When the (100) facet of BiIn2S4 (P4/nnc) (terminated by 2 S, with BiIn2 beneath, from the bulk band edges) is calculated with hybrid DFT (HSE06), the surface electron affinity is 4.0 eV. When Ge3(BF4)F5 (P21/c) is calculated with r²SCAN+rVV10, the electron mass within layers is 5.0 m_e, the electron density of states mass is 6.9 m_e, the effective density of conduction states at 300 K is 4.5e+20 per cm³, the distance to the next conduction band is 0.00 eV, the hole mass is 7.9 m_e and the hole mass within layers is 6.6 m_e. When interstitial H in SrAu2O4 (I41/a) (in equilibrium with the phases into which the crystal would decompose) is calculated with r²SCAN with HSE06 band edges, the formation energy with Fermi level at valence band top (charge +1) is -0.17 eV, the formation energy with Fermi level at valence band top (charge 0) is 2.23 eV and the formation energy with Fermi level at valence band top (charge -1) is 4.68 eV. We ran hybrid DFT (HSE06) on C11H14N4 (P-1) and found that its computed least direct gap is 4.39 eV and its computed band gap with spin-orbit coupling is 4.38 eV. We ran DFT (r2SCAN) on Ti3Ni2Au (P-3m1) and found that its resistivity times mean free path along worst axis is 28.6 ×10⁻¹⁶ Ω m². We ran r²SCAN with HSE06 band edges on F replacing O in Bi2Si3O9 (P63/m) (12i site at (0.08, 0.66, 0.61), under the growth conditions most favorable for the defect) (remark: further charges may be stable) and found that its formation energy with Fermi level at valence band top (charge +1) is -1.84 eV, its formation energy with Fermi level at valence band top (charge 0) is 2.31 eV and its formation energy with Fermi level at valence band top (charge -1) is 6.28 eV. We ran r²SCAN+rVV10 on Ba2CaIn2Bi4 (C2/m) and found that its mean Bader charge (Ba) is 1.28 e, its mean Bader charge (Ca) is 1.38 e, its mean Bader charge (In) is 0.14 e and its mean Bader charge (Bi) is -1.05 e. We ran DFT (r2SCAN) on CaMn4Se8 (R-3m) and found that its field gradient Vzz (Ca) is -2.37 ×10²¹ V/m², its field gradient's asymmetry (Ca) is 0.00, its quadrupole coupling size (Ca) is 2.33 MHz and its highest NQR line (Ca) is 0.500 MHz. When InSnAsSe (P3m1) is calculated with r²SCAN+rVV10 and r²SCAN, the electron Frohlich coupling is 0.131, the electron polaron binding is 3.3 meV, the electron polaron mass is 0.13 m_e, the hole Frohlich coupling is 0.190, the hole polaron binding is 4.8 meV and the hole polaron mass is 0.22 m_e. We ran r²SCAN+rVV10 on BaYAgS3 (P21/m) (remark: without LO-TO splitting) and found that its top optical phonon is 290 cm⁻¹. When Ag(100) deposited on CaZrO3(010) is calculated with r²SCAN+rVV10 with HSE06 band edges (remark: this method failed a lab check: a barrier's change between two metals on one substrate), the electron barrier is 2.11 eV and the hole barrier is 3.52 eV. When Mo2Pd8Cu (C2/m) is calculated with DFT (r2SCAN), the bulk modulus is 199 GPa. We ran DFT (r2SCAN) on the (001) surface of ErCoSi (Pnma) (ending in Er over Si) and found that its outer atoms move out from slab middle (Er) is 0.01 Å. When Ca2OsN4 (P21) is calculated with DFT (r2SCAN), the energy of formation is -0.6 eV per atom. When C4H16ClN8NpO6 (C2/c) is calculated with r²SCAN+rVV10, the sizes of spin moments (with spin-orbit coupling, Np) is 1.44 μB and the net spin moment (with spin-orbit coupling) is 1.87 μB per formula unit. When La5Co19 (R-3m) is calculated with DFT (r2SCAN), the plasma frequency is 2.37 eV, the rms Fermi velocity is 1.76 ×10⁵ m/s, the resistivity times mean free path is 20.2 ×10⁻¹⁶ Ω m², the lowest plasma frequency is 1.84 eV, the highest plasma frequency is 2.59 eV and the resistivity times mean free path along best axis is 16.6 ×10⁻¹⁶ Ω m². We ran DFT (r2SCAN) on Li2Be2PSb (P4mm) and found that its volume is 16 Å³ per atom. We ran DFT (r2SCAN) on Y2Co2GeC (Immm) and found that its resistivity times mean free path along worst axis is 90.1 ×10⁻¹⁶ Ω m². We ran DFT (r2SCAN) on Mg8Ga2Ge (C2/m) and found that its nearest neighbours (Mg–Ga) is 2.73 Å and its nearest neighbours (Mg–Ge) is 2.76 Å. When ScMnNi4 (F-43m) is calculated with DFT (LDA), the computed band gap is 0.0 eV. We ran r²SCAN+rVV10 on La3CBi (Pm-3m) and found that its colour CIELAB (L*) is 59, its colour CIELAB (a*) is 3, its colour CIELAB (b*) is -11 and its colour CIELAB (C*) is 11. When EuOI (P4/nmm) is calculated with r²SCAN+rVV10, the bulk over shear modulus is 1.68, the longitudinal sound speed is 2.98 km/s, the transverse sound speed is 1.72 km/s, the mean sound speed is 1.91 km/s, the Debye temperature is 195 K and the minimum lattice thermal conductivity is 0.42 W/(m K). When Y3VO6 (Cmc21) is calculated with r²SCAN+U, the elastic constant (C44) is 56.2 GPa, the elastic constant (C55) is 60.0 GPa and the elastic constant (C66) is 46.7 GPa. When Mn(SeO3)2 (P21/c) is calculated with hybrid DFT (HSE06), the electronic permittivity is 4.31, the refractive index is 2.08, the birefringence is 0.221, the reflectance below the gap is 0.123 and the electronic polarisability is 15.8 Å³ per formula unit.